r2SCAN meta-GGA gives monoclinic Zr$_{5}$TaRu$_{8}$Al$_{2}$ (space group No. 10) a volume of the unit cell of 258.5 Å³ and a number of formula units Z of 1.
PET-OMat-S (machine-learned potential) gives La2ZnPdO6 (space group R-3) a volume of the conventional unit cell (hexagonal axes) of 381.3 Å³ and a number of atoms in the cell of 30.
PET-OMat-S (machine-learned potential) predicts that tetragonal Hf$_{3}$TiSn$_{8}$ (space group No. 89) has a conventional cell volume of 295.0 Å³ and a number of formula units Z of 1.
PBE+D3(BJ) gives monoclinic Ca$_{3}$MgCl$_{8}$ (space group No. 12) a unit cell volume of 628.3 Å³, a number of formula units Z of 2 and a volume per atom of 26.18 Å³.
r2SCAN meta-GGA gives Ba4Mn3ScO12 (space group R-3m) a unit cell volume (hexagonal axes, 60 atoms) of 790.8 Å³.
HSE06 hybrid DFT predicts that SrNiSnSi (space group Pm) has a conventional cell volume of 169.7 Å³ and a number of formula units Z of 2.
r2SCAN meta-GGA predicts that Cu2TiO4 (space group P1) has a unit cell volume of 783.9 Å³ and a number of formula units Z of 11.
BEEF-vdW gives Mg5Y (space group Cmmm) a cell volume of 294.5 Å³ and a number of atoms in the cell of 12.
GAM gives orthorhombic In$_{3}$Ga$_{2}$P$_{3}$Sb$_{2}$ (space group No. 22) a unit cell volume of 1133 Å³ and a number of formula units Z of 4.
DFT (PBEsol) gives Mg2ZrSnO6 (space group Fm-3m) a unit-cell volume (Z = 4) of 523.2 Å³.
DFT (PBEsol) predicts that Ta3W3SiGe2 (space group P-6) has a volume of the conventional unit cell (9 atoms) of 140.5 Å³.
PET-OMat-S (machine-learned potential) predicts that orthorhombic Pt$_{3}$Au$_{6}$ZnHg$_{2}$ (space group No. 35) has a unit cell volume (24 atoms) of 423.8 Å³.
r2SCAN+D3(BJ) predicts that monoclinic Nb$_{2}$ZnCl$_{6}$ (space group No. 12) has a volume of the unit cell (Z = 2) of 370.4 Å³.
GAM gives tetragonal WPtRu (space group No. 129) a volume of the unit cell (Z = 2) of 90.17 Å³ and a volume per atom of 15.03 Å³.
r2SCAN meta-GGA predicts that BaMgGe (space group P4/nmm) has a unit cell volume (Z = 2) of 173.8 Å³.
SevenNet-0 (machine-learned potential) gives tetragonal ordered Ba$_{0.5}$Ca$_{0.5}$HfO$_{3}$ (space group No. 123) a unit cell volume of 143.3 Å³, a number of atoms in the cell of 10 and a volume per atom of 14.33 Å³.
PET-MAD-S 1.6 (machine-learned potential) gives Na2MgGeS4 (space group I-42m) a unit-cell volume of 329.5 Å³ and a number of formula units Z of 2.
r2SCAN meta-GGA predicts that monoclinic diterbium trioxide has a unit cell volume (Z = 6) of 418.8 Å³.
DFT-LDA predicts that orthorhombic CdSnP$_{2}$ (cadmium tin diphosphide) (space group No. 26) has a unit cell volume (Z = 2) of 194.7 Å³.
r2SCAN meta-GGA gives tetragonal Ir$_{2}$VSi (space group No. 123) a cell volume (4 atoms) of 53.88 Å³ and a volume per atom of 13.47 Å³.
DFT (PBEsol) predicts that Tc2PdPtO8 (space group P-1) has a unit cell volume of 129.5 Å³ and a number of formula units Z of 1.
PET-OMAD-S (machine-learned potential) predicts that Ti3VWC5 (space group R3m) has a unit cell volume (hexagonal axes) of 291.6 Å³, a number of formula units Z of 3 and a volume per atom of 9.719 Å³.
r2SCAN meta-GGA gives La2PtAg (space group P21/m) a volume of the conventional unit cell of 218.2 Å³ and a number of atoms in the cell of 8.
rev-vdW-DF2 gives half-Heusler GdPdBi a unit cell volume (12 atoms) of 304.3 Å³.